DFT results

tetragonal Ti4MoIr5 in P4/mmm; r2SCAN; reflectance at 450 nm 58 %; reflectance at 550 nm 58 %; reflectance at 633 nm 57 %; reflectance at 650 nm 56 %
HfCuGaAl in Pmmm; r2SCAN; reflectance at 450 nm 52 %; reflectance at 550 nm 48 %; reflectance at 633 nm 48 %; reflectance at 650 nm 49 %
rhombohedral Sc4Hf3ZrN8 in R-3m; r2SCAN; reflectance at 450 nm 4 %; reflectance at 550 nm 76 %; reflectance at 633 nm 89 %; reflectance at 650 nm 90 %
orthorhombic Zr6In5Al in Immm; r2SCAN; reflectance at 450 nm 46 %; reflectance at 550 nm 45 %; reflectance at 633 nm 48 %; reflectance at 650 nm 49 %
In3Ga5 in P4/mmm; r2SCAN; reflectance at 450 nm 92 %; reflectance at 550 nm 93 %; reflectance at 633 nm 93 %; reflectance at 650 nm 93 %
tetragonal LuAu4 in I4/m; r2SCAN; reflectance at 450 nm 56 %; reflectance at 550 nm 61 %; reflectance at 633 nm 62 %; reflectance at 650 nm 62 %
orthorhombic PtRhTe2 in Amm2; r2SCAN; reflectance at 450 nm 51 %; reflectance at 550 nm 53 %; reflectance at 633 nm 54 %; reflectance at 650 nm 54 %
orthorhombic Ca3MgAl in Cmcm; r2SCAN; reflectance at 450 nm 47 %; reflectance at 550 nm 55 %; reflectance at 633 nm 65 %; reflectance at 650 nm 65 %
ScNb5Mo6 in Immm; r2SCAN; reflectance at 450 nm 54 %; reflectance at 550 nm 54 %; reflectance at 633 nm 57 %; reflectance at 650 nm 58 %
monoclinic Ti4RhIr in C2/m; r2SCAN; reflectance at 450 nm 56 %; reflectance at 550 nm 62 %; reflectance at 633 nm 59 %; reflectance at 650 nm 58 %
tetragonal NdRuGe in P4/nmm; r2SCAN; reflectance at 450 nm 45 %; reflectance at 550 nm 49 %; reflectance at 633 nm 44 %; reflectance at 650 nm 43 %
orthorhombic La4As3F in Cmmm; r2SCAN+rVV10; reflectance at 450 nm 28 %; reflectance at 550 nm 29 %; reflectance at 633 nm 24 %; reflectance at 650 nm 23 %